compound & symmetry & case & method & remark & result \\
\hline
Al$_{3}$AsSb$_{2}$ & #156 & - & LDA & - & hole mass (harmonic mean over directions) 0.192 m_e \\
NaRhS$_{2}$ & #166 & - & r2SCAN & without LO-TO splitting & top optical phonon 327 cm⁻¹ \\
Mg3Zn2Sn & P4/mmm & (110) surface, 4.7 Å film & LDA & - & work function 3.9 eV \\
Rb2SrOsO6 & Fm-3m & - & DD-r2SCANH & - & computed band gap 3.0 eV \\
Sc$_{2}$MgAg & #123 & - & r2SCAN & - & absorption of a small sphere in water (400 to 700 nm) 26 μm²/μm³; absorption of a small sphere in water (700 to 1350 nm) 7.8 μm²/μm³ \\
Ce$_{2}$BiN & #129 & - & r2SCAN+rVV10 & - & computed band gap with spin-orbit coupling 0.00 eV \\
RhCu$_{3}$ & #25 & - & PET-MAD-S 1.6 (machine-learned potential) & - & lowest optical phonon at the zone centre (negative if imaginary) 107.4 cm⁻¹ \\
Ba$_{2}$ZnN$_{2}$ & #139 & - & r2SCAN & - & energy of formation -0.6 eV per atom \\